DFT results

crystal, symmetry, method, remark, result
SrMg2P2, P-3m1, HSE06, -, conventional cell volume (5 atoms) 115.6 Å³
hexagonal Zr₆NiGa₂, P6̄2m, HSE12, -, conventional cell volume (Z = 1) 179.5 Å³
trigonal TaMo₂, P3̄m1, PBEsol, -, conventional cell volume (3 atoms) 47.96 Å³; volume per atom 15.99 Å³
trigonal InAl₅N₆, P3m1, PBEsol, -, conventional cell volume 134.9 Å³; number of atoms in the cell 12; volume per atom 11.24 Å³
tetragonal YVO₄, I4₁/amd, HISS+SOC, -, conventional cell volume (Z = 4) 314.4 Å³
tetragonal RbFeH₄, P4/mmm, PBEsol, not the ground state, conventional cell volume (6 atoms) 65.92 Å³
BiCu3S3, P212121, PBE, -, conventional cell volume (28 atoms) 555.0 Å³; volume per atom 19.82 Å³
rhombohedral CdMoF₆, R3̄, r²SCAN+rVV10, -, conventional cell volume (hexagonal axes) 335.4 Å³; number of formula units Z 3
orthorhombic Mo₃Ga₃B, Imm2, PBEsol, -, conventional cell volume (14 atoms) 190.6 Å³
orthorhombic Al₂TeS₂, Imm2, r²SCAN+rVV10, -, conventional cell volume (Z = 2) 245.5 Å³
orthorhombic Ce₂Pt₃Si₅, Ibam, r2SCAN, -, conventional cell volume 707.2 Å³; number of atoms in the cell 40; volume per atom 17.68 Å³
orthorhombic CaAg₆Al₆, Immm, r2SCAN, -, conventional cell volume (26 atoms) 456.3 Å³